Computed values

## AlGePr (I4$_{1}$md), (0 0 1) surface, top layer half a plane of Pr, then Ge and, on the other side, top layer half a plane of Pr, then Al
DFT (r2SCAN) results
mean surface energy: 1.36 J/m²
mean tensile surface stress averaged over directions: 1.2 N/m

## La$_{4}$Rh$_{3}$ (I$\bar{4}$3d)
DFT (r2SCAN) results
reflectance (450 nm): 53 %
reflectance (550 nm): 54 %
reflectance (633 nm): 56 %
reflectance (650 nm): 57 %

## CoO$_{6}$Sr$_{2}$Ti (Fm$\bar{3}$m)
r²SCAN+U results
energy above hull: 39 meV/atom
density: 5.59 g/cm³

## Ti3SnO8 (P2), O migration by the vacancy mechanism, charge: -2, path: the easiest
r²SCAN on a learned potential's paths results
migration barrier: 1.37 eV

## CuF$_{4}$Ni (P2$_{1}$/c)
hybrid DFT (HSE06) results
calculated band gap: 4.45 eV

## CaZrGeO5 (P-1), at 300 K
DFT (r2SCAN) results
median free path (heat carriers): 5.8 nm
median speed (heat carriers): 3.3 km/s
median lifetime (heat carriers): 2.3 ps

## Ag$_{2}$BaGeSe$_{4}$ (I222)
r²SCAN+rVV10 results
nearest neighbours (Ge–Se): 2.36 Å
nearest neighbours (Ag–Se): 2.58 Å
nearest neighbours (Ba–Se): 3.39 Å

## ScTa2Ru3 (P4/mmm), on the lattice of LaTa2Ru3
PBEsol+SOC results
calculated band gap: 0.00 eV

## Cs2LiLuBi2 (Ibam)
r²SCAN+rVV10 results
calculated least direct gap: 1.39 eV
calculated band gap with spin-orbit coupling: 1.14 eV

## F$_{6}$PbZr (Cmme)
r²SCAN shifted to the HSE06 gap results
refractive index at long wavelengths: 1.69
electronic permittivity: 2.85
refractive index at 589 nm: 1.71
birefringence at long wavelengths: 0.017
birefringence at 589 nm: 0.017
Abbe number: 51

## alpha-Bi$_{2}$O$_{3}$, pressure: 10 GPa
DFT (PBEsol) results
lowest optical phonon at the zone centre (negative if imaginary): 43.32 cm⁻¹
mean electronic relative permittivity: 7.501
long-wavelength refractive index (mean over directions): 2.739
experimental value: Bi2O3 (monoclinic, P21/c) at ambient pressure: refractive index = 2.45 (at 589 nm, only one index listed)

## CuF$_{2}$Tl (P2$_{1}$/m)
r²SCAN+rVV10 shifted to the HSE06 gap results
refractive index at long wavelengths: 2.02
electronic permittivity: 4.09
refractive index at 589 nm: 2.11
birefringence at long wavelengths: 0.152
birefringence at 589 nm: 0.196
Abbe number: 15

## Ba$_{2}$Bi$_{4}$Ca$_{3}$ (P2$_{1}$/c)
HSE06 with spin–orbit coupling results
undoped Seebeck coefficient with scattering by density of states (300 K): 31 μV/K
undoped Seebeck coefficient with scattering by density of states (600 K): 178 μV/K
undoped Seebeck coefficient with scattering by density of states (900 K): 174 μV/K

## Mg$_{2}$STe (P3m1), tellurium self-interstitial (Te$_{i}$), growth conditions most conducive to defect formation
r²SCAN+rVV10 with HSE06 band edges results
formation energy with Fermi level at valence band top (charge +2): 1.73 eV
formation energy with Fermi level at valence band top (charge +1): 1.73 eV
formation energy with Fermi level at valence band top (charge 0): 1.79 eV
formation energy with Fermi level at valence band top (charge -1): 3.31 eV

## Ge$_{4}$Pb$_{3}$Si (R3m)
DFT (r2SCAN) results
density of states within about 0.2 eV of the Fermi level: 0.273 states/eV per atom

## Hf$_{2}$N$_{2}$Se (P$\bar{3}$m1)
vdW-DF3-opt1 results
volume: 14.8 Å³ per atom

## AuBa$_{4}$Sb$_{2}$ (R$\bar{3}$m)
r²SCAN+rVV10 results
reflectance (450 nm): 47 %
reflectance (550 nm): 38 %
reflectance (633 nm): 33 %
reflectance (650 nm): 33 %

## C$_{16}$H$_{11}$FO$_{4}$ (P$\bar{1}$)
r²SCAN+rVV10 results
nearest neighbours (H–O): 1.01 Å
nearest neighbours (C–H): 1.08 Å
nearest neighbours (C–O): 1.24 Å
nearest neighbours (C–F): 1.35 Å
nearest neighbours (C–C): 1.36 Å

## Bi$_{3}$InSe$_{6}$ (Cmc2$_{1}$)
r²SCAN+rVV10 results
volume: 28.5 Å³ per atom

## Na4OBr2 (I4/mmm), holes
HSE06 with spin–orbit coupling results
remark: The holes are so heavy that they may hop rather than move in bands, which the calculation assumes
Seebeck coefficient at 300 K (doping 1e+18 per cm³): 762 μV/K
Seebeck coefficient at 300 K (doping 1e+19 per cm³): 564 μV/K
Seebeck coefficient at 300 K (doping 1e+20 per cm³): 368 μV/K
Seebeck coefficient at 300 K (doping 1e+21 per cm³): 185 μV/K

## F$_{6}$TiZn (R$\bar{3}$)
DFT (r2SCAN) results
lattice constant a: 5.097 Å
lattice constant c: 13.57 Å
density: 3.708 g/cm³
mean distance to the nearest neighbour: 1.895 Å

## C$_{16}$H$_{11}$F$_{3}$O (P$\bar{1}$)
r²SCAN+rVV10 results
field gradient Vzz (O): -17.4 ×10²¹ V/m²
field gradient's asymmetry (O): 0.15
quadrupole coupling size (O): 10.8 MHz
highest NQR line (O): 3.22 MHz

## α-B$_{3}$O$_{6}$Sm
DFT (r2SCAN) results
rms displacement along one axis at 0 K (Sm): 0.031 Å
rms displacement along one axis at 0 K (B): 0.051 Å
rms displacement along one axis at 0 K (O): 0.056 Å

## C$_{2}$Cl$_{4}$S$_{2}$ (P2$_{1}$/c), pressure: 3 GPa
HSE06+D3(BJ) results
lowest optical phonon at the zone centre (negative if imaginary): 47.16 cm⁻¹